Simulation summary

formula  space group  method  remark  Weiss temperature [K]
CoP<sub>4</sub>O<sub>11</sub> (cobalt ultraphosphate)  P2<sub>1</sub>/c, no. 14  r²SCAN+U  -  -2.0
Sc<sub>3</sub>Al  Pm-3m, no. 221  r2SCAN  -  363
MnAl<sub>2</sub>WO<sub>8</sub>  Cmmm, no. 65  r²SCAN+U  -  -20
NiCoGeO<sub>4</sub>  Imma, no. 74  r²SCAN+U  -  27
Cs<sub>3</sub>Mo<sub>2</sub>Cl<sub>9</sub>  P6<sub>3</sub>/mmc, no. 194  r²SCAN+U+rVV10  -  -303
Sc<sub>6</sub>HfAl  P4/mmm, no. 123  r2SCAN  -  40
SrFe<sub>2</sub>P<sub>2</sub>  I4/mmm, no. 139  r2SCAN  -  -1480
HfZrTiIn  P4/nmm, no. 129  r2SCAN  With all its spins parallel, the crystal lies 5.0 meV per spin above this order in r2SCAN, which is far less than in the model. So its spins don't follow the model, and none of these values can be relied on  -77